DFT results

1. Ca3Cu2Zn4 [C2/m]: DFT (r2SCAN) V/N 20.6 Å^3/atom
2. V3WCN2 [Imm2], +1.2% equibiaxial strain in (010): DFT (PBEsol) V/N 10.0 Å^3/atom
3. Pt5SnGe [P4/mmm]: DFT (r2SCAN) V/N 16.4 Å^3/atom
4. CdHg3ZnS5 [R3m], at 2 GPa: r2SCAN50 V/N 23.3 Å^3/atom
5. La2PdI2 [#166]: r2SCAN+rVV10 V/N 35.4 Å^3/atom
6. Cs$_2$NiPdCoS$_4$ [C2/m]: r2SCAN+rVV10 V/N 24.5 Å^3/atom
7. LuGa2Al2 [I4/mmm]: DFT (r2SCAN) V/N 18.3 Å^3/atom
8. Na$_2$SrI$_4$ [C2/m]: DFT (PBEsol) V/N 39.2 Å^3/atom
9. MgZnO$_2$ [I4$_1$/amd], -2.4% axial strain in the [001] direction: WC V/N 9.5 Å^3/atom
10. SrFeO$_6$I [P312]: hybrid DFT (HSE06) (remark: not the ground state) V/N 13.9 Å^3/atom
11. HgZnTe2 [P-4m2], +3% biaxial strain in the (001) plane: DFT (PBEsol) V/N 31.7 Å^3/atom
12. Ni$_7$Rh$_2$Pd [P$\bar{1}$]: DFT (r2SCAN) V/N 11.8 Å^3/atom